Calculated properties

According to r2SCAN+SOC, Cu_{Au}^0 in tetragonal AuCu3Zn4 (P4/mmm, no. 123) (32 atoms per supercell, pure elements as reference) (remark: doubtful: it includes the strain energy of another functional's geometry) has a formation energy of 0.38 eV.